{"formula": "rhombohedral AgBiS₂ (silver bismuth disulfide)", "sg": "R-3m", "case": "hole carriers", "xc": "HSE06 + spin-orbit coupling", "S at carrier concentration 1e+18 cm⁻³ and T = 300 K [μV K⁻¹]": 569, "S at carrier concentration 1e+19 cm⁻³ and T = 300 K [μV K⁻¹]": 373, "S at carrier concentration 1e+20 cm⁻³ and T = 300 K [μV K⁻¹]": 195, "S at carrier concentration 1e+21 cm⁻³ and T = 300 K [μV K⁻¹]": 72}
{"formula": "inverse spinel magnesium gallate", "sg": "Imma", "case": "negative charge carriers (e⁻)", "xc": "HSE06 + spin-orbit coupling", "S at carrier concentration 1e+18 cm⁻³ and T = 300 K [μV K⁻¹]": -335, "S at carrier concentration 1e+19 cm⁻³ and T = 300 K [μV K⁻¹]": -153, "S at carrier concentration 1e+20 cm⁻³ and T = 300 K [μV K⁻¹]": -42}
{"formula": "SnTe", "sg": "R3m", "case": "holes", "xc": "r2SCAN + spin-orbit coupling", "remark": "The undoped crystal's own electrons and holes change the coefficient by 10 μV/K or more up to 10¹⁸ per cm³ at 300 K, up to 10¹⁹ at 600 K and up to 10²⁰ at 900 K, and the second set's often at heavier doping and lower temperature too. Those values hang on the gap, and on giving electrons and holes the same relaxation time. r2SCAN usually makes a gap too narrow. HSE06 gives these bands a gap of 0.23 eV", "S at carrier concentration 1e+20 cm⁻³ and T = 300 K [μV K⁻¹]": 78, "S at carrier concentration 1e+21 cm⁻³ and T = 300 K [μV K⁻¹]": 37}
{"formula": "chalcopyrite silver aluminium telluride", "case": "hole carriers", "xc": "r2SCAN + spin-orbit coupling", "S at carrier concentration 1e+18 cm⁻³ and T = 300 K [μV K⁻¹]": 414, "S at carrier concentration 1e+19 cm⁻³ and T = 300 K [μV K⁻¹]": 231, "S at carrier concentration 1e+20 cm⁻³ and T = 300 K [μV K⁻¹]": 111, "S at carrier concentration 1e+21 cm⁻³ and T = 300 K [μV K⁻¹]": 43}
{"formula": "monoclinic KZn(BH₄)Cl₂", "sg": "P2₁/m", "case": "negative charge carriers (e⁻)", "xc": "r2SCAN + spin-orbit coupling", "S at carrier concentration 1e+18 cm⁻³ and T = 300 K [μV K⁻¹]": -435, "S at carrier concentration 1e+19 cm⁻³ and T = 300 K [μV K⁻¹]": -242, "S at carrier concentration 1e+21 cm⁻³ and T = 300 K [μV K⁻¹]": -29}
{"formula": "triclinic C₉H₆O₇Sr", "sg": "P-1", "case": "negative charge carriers (e⁻)", "xc": "r2SCAN + spin-orbit coupling", "remark": "The electrons are so heavy that they may hop rather than move in bands, which the calculation assumes", "S at carrier concentration 1e+18 cm⁻³ and T = 300 K [μV K⁻¹]": -688, "S at carrier concentration 1e+19 cm⁻³ and T = 300 K [μV K⁻¹]": -490, "S at carrier concentration 1e+20 cm⁻³ and T = 300 K [μV K⁻¹]": -291, "S at carrier concentration 1e+21 cm⁻³ and T = 300 K [μV K⁻¹]": -84}
{"formula": "PbCdOCl2", "sg": "P21/c", "case": "electrons", "xc": "r2SCAN + spin-orbit coupling", "S at carrier concentration 1e+18 cm⁻³ and T = 300 K [μV K⁻¹]": -578, "S at carrier concentration 1e+19 cm⁻³ and T = 300 K [μV K⁻¹]": -382, "S at carrier concentration 1e+20 cm⁻³ and T = 300 K [μV K⁻¹]": -205, "S at carrier concentration 1e+21 cm⁻³ and T = 300 K [μV K⁻¹]": -76}
{"formula": "Hf₂TlC MAX phase", "case": "hole carriers", "xc": "HSE06 + spin-orbit coupling", "S at carrier concentration 1e+18 cm⁻³ and T = 300 K [μV K⁻¹]": 1, "S at carrier concentration 1e+19 cm⁻³ and T = 300 K [μV K⁻¹]": 1}
{"formula": "hexagonal SrIn₂P₂", "sg": "P6₃/mmc", "case": "hole carriers", "xc": "r2SCAN + spin-orbit coupling", "remark": "The undoped crystal's own electrons and holes change the coefficient by 10 μV/K or more up to 10¹⁸ per cm³ at 900 K, and the second set's often at heavier doping and lower temperature too. Those values hang on the gap, and on giving electrons and holes the same relaxation time. r2SCAN usually makes a gap too narrow. HSE06 gives these bands a gap of 1.03 eV", "S at carrier concentration 1e+18 cm⁻³ and T = 300 K [μV K⁻¹]": 331, "S at carrier concentration 1e+19 cm⁻³ and T = 300 K [μV K⁻¹]": 151, "S at carrier concentration 1e+20 cm⁻³ and T = 300 K [μV K⁻¹]": 43}
{"formula": "niter (potassium nitrate)", "case": "hole carriers", "xc": "r2SCAN + spin-orbit coupling", "remark": "The holes are so heavy that they may hop rather than move in bands, which the calculation assumes", "S at carrier concentration 1e+18 cm⁻³ and T = 300 K [μV K⁻¹]": 772, "S at carrier concentration 1e+19 cm⁻³ and T = 300 K [μV K⁻¹]": 573, "S at carrier concentration 1e+20 cm⁻³ and T = 300 K [μV K⁻¹]": 375, "S at carrier concentration 1e+21 cm⁻³ and T = 300 K [μV K⁻¹]": 180}
{"formula": "rhombohedral K₂Mg(CO₃)₂ (potassium magnesium carbonate)", "sg": "R-3m", "case": "negative charge carriers (e⁻)", "xc": "HSE06 + spin-orbit coupling", "S at carrier concentration 1e+18 cm⁻³ and T = 300 K [μV K⁻¹]": -499, "S at carrier concentration 1e+19 cm⁻³ and T = 300 K [μV K⁻¹]": -303, "S at carrier concentration 1e+20 cm⁻³ and T = 300 K [μV K⁻¹]": -127, "S at carrier concentration 1e+21 cm⁻³ and T = 300 K [μV K⁻¹]": -33}
{"formula": "rhombohedral ZrTi₂Ni₉", "sg": "R-3m", "case": "hole carriers", "xc": "HSE06 + spin-orbit coupling", "S at carrier concentration 1e+18 cm⁻³ and T = 300 K [μV K⁻¹]": -5, "S at carrier concentration 1e+19 cm⁻³ and T = 300 K [μV K⁻¹]": -5, "S at carrier concentration 1e+20 cm⁻³ and T = 300 K [μV K⁻¹]": -5, "S at carrier concentration 1e+21 cm⁻³ and T = 300 K [μV K⁻¹]": 5}
{"formula": "orthorhombic lithium titanyl phosphate", "case": "negative charge carriers (e⁻)", "xc": "HSE06 + spin-orbit coupling", "remark": "The electrons are so heavy that they may hop rather than move in bands, which the calculation assumes", "S at carrier concentration 1e+18 cm⁻³ and T = 300 K [μV K⁻¹]": -795, "S at carrier concentration 1e+19 cm⁻³ and T = 300 K [μV K⁻¹]": -596, "S at carrier concentration 1e+20 cm⁻³ and T = 300 K [μV K⁻¹]": -398, "S at carrier concentration 1e+21 cm⁻³ and T = 300 K [μV K⁻¹]": -200}
{"formula": "Sc2(CO3)3", "sg": "I213", "case": "holes", "xc": "HSE06 + spin-orbit coupling", "remark": "The holes are so heavy that they may hop rather than move in bands, which the calculation assumes", "S at carrier concentration 1e+18 cm⁻³ and T = 300 K [μV K⁻¹]": 821, "S at carrier concentration 1e+19 cm⁻³ and T = 300 K [μV K⁻¹]": 623, "S at carrier concentration 1e+20 cm⁻³ and T = 300 K [μV K⁻¹]": 424, "S at carrier concentration 1e+21 cm⁻³ and T = 300 K [μV K⁻¹]": 226}
{"formula": "rhombohedral Sb₂TeSe₂", "sg": "R-3m", "case": "negative charge carriers (e⁻)", "xc": "HSE06 + spin-orbit coupling", "S at carrier concentration 1e+18 cm⁻³ and T = 300 K [μV K⁻¹]": -316, "S at carrier concentration 1e+20 cm⁻³ and T = 300 K [μV K⁻¹]": -93, "S at carrier concentration 1e+21 cm⁻³ and T = 300 K [μV K⁻¹]": -59}
{"formula": "K2Na4Be2O5", "sg": "P42/mnm", "case": "electrons", "xc": "r2SCAN + spin-orbit coupling", "S at carrier concentration 1e+18 cm⁻³ and T = 300 K [μV K⁻¹]": -390, "S at carrier concentration 1e+19 cm⁻³ and T = 300 K [μV K⁻¹]": -200, "S at carrier concentration 1e+20 cm⁻³ and T = 300 K [μV K⁻¹]": -62}